Calculated properties

Task: estimate the r²SCAN result for Ti₂Co₃Si in P6₃/mmc, hexagonal.
Answer: unit cell volume (12 atoms) 144.6 Å³

Q: What does GGA-PBEsol give for PdF2-type magnesium fluoride?
A: The unit cell volume (Z = 4) is 120.6 Å³.

Q: What does r²SCAN give for V₃Sn₂ in R-3m, rhombohedral?
A: The unit cell volume (hexagonal axes, Z = 6) is 556.8 Å³.

Q: What does r²SCAN+U give for Y5Mo2O12 in C2?
A: The unit cell volume (Z = 2) is 502.4 Å³ and the volume per atom is 13.22 Å³.

Task: estimate the r²SCAN result for MgPtBi in F-43m, cubic.
Answer: unit cell volume (Z = 4) 270.1 Å³ and volume per atom 22.51 Å³

Task: estimate the r²SCAN result for pyrophanite (MnTiO3) in R-3 (remark: not the ground state).
Answer: unit cell volume (hexagonal axes, 30 atoms) 324.2 Å³

Task: estimate the r²SCAN result for Hf₂TiPd₄Sb₄ in Pm, monoclinic.
Answer: unit cell volume (Z = 1) 222.2 Å³

Task: estimate the GFN1-xTB (tight binding) result for Ti₂CN in R-3m, rhombohedral.
Answer: unit cell volume (hexagonal axes) 114.2 Å³ and number of atoms in the cell 12

Q: What does PET-MAD-S 1.6 (machine-learned potential) give for inverse perovskite Sc₃AlC?
A: The unit cell volume (5 atoms) is 91.09 Å³.

Q: What does r²SCAN give for RuRe₃ in P2₁/m, monoclinic?
A: The unit cell volume (8 atoms) is 115.9 Å³.

Task: estimate the AM05 result for Ca₂SF₂ in P-3m1, trigonal.
Answer: unit cell volume 85.68 Å³ and number of atoms in the cell 5

Task: estimate the GGA-PBEsol result for lithium hexafluoromanganate(IV) (Li₂MnF₆) in P4₂/mnm, tetragonal.
Answer: unit cell volume (18 atoms) 184.3 Å³ and volume per atom 10.24 Å³

Q: What does GGA-PBEsol give for PdPtCu₂ in P-6m2, hexagonal?
A: The unit cell volume (Z = 1) is 53.12 Å³ and the volume per atom is 13.28 Å³.

Q: What does MACE-MPA-0 (machine-learned potential) give for TiTaO₄ in I4₁md, tetragonal?
A: The unit cell volume is 275.7 Å³, the number of formula units Z is 4 and the volume per atom is 11.49 Å³.

Q: What does r²SCAN give for BaNiGa in P6₃/mmc, hexagonal?
A: The unit cell volume is 151.4 Å³, the number of atoms in the cell is 6 and the volume per atom is 25.23 Å³.

Q: What does GGA-PBEsol give for TaSbO₅ in I4mm, tetragonal?
A: The unit cell volume is 259.6 Å³ and the number of atoms in the cell is 14.

Q: What does r²SCAN+rVV10 give for V2WO6 in P42/mnm?
A: The unit cell volume (Z = 2) is 187.9 Å³.

Task: estimate the r²SCAN+rVV10 result for antiperovskite La₃PbC.
Answer: unit cell volume (Z = 1) 141.8 Å³

Q: What does PW91 give for cotunnite-type magnesium hydride?
A: The unit cell volume (Z = 4) is 99.98 Å³.

Task: estimate the r²SCAN+rVV10 result for C₉H₁₂N₂O₄ in P2₁, monoclinic.
Answer: unit cell volume (Z = 2) 462.8 Å³

Task: estimate the DFT-LDA result for Cu2PbPAs in P4mm.
Answer: unit cell volume (5 atoms) 98.93 Å³ and volume per atom 19.79 Å³

Task: estimate the GGA-PBEsol result for Ta8CuRuRh2 in I4/mmm.
Answer: unit cell volume (24 atoms) 390.2 Å³

Task: estimate the PBE+D3(BJ) result for VPtSe₄ in P-3m1, trigonal.
Answer: unit cell volume 120.2 Å³, number of formula units Z 1 and volume per atom 20.03 Å³

Q: What does PET-OMat-S (machine-learned potential) give for YSc₄N₅ in I4/mmm, tetragonal?
A: The unit cell volume (20 atoms) is 244.7 Å³.